First-principles data

* H2Pb2Se2BrCl (space group Cm): r²SCAN+rVV10 unit cell volume (Z = 2) 397.8 Å³
* PbZnS2 (space group P3m1): PET-OMat-S (machine-learned potential) unit cell volume 108.2 Å³, number of formula units Z 1, volume per atom 27.06 Å³
* NbI2Br2 (space group Immm): r²SCAN+rVV10 unit cell volume 651.2 Å³, number of formula units Z 4
* FeZn6 (space group Fm-3m): MACE-MPA-0 (machine-learned potential) unit cell volume (Z = 4) 418.2 Å³, volume per atom 14.94 Å³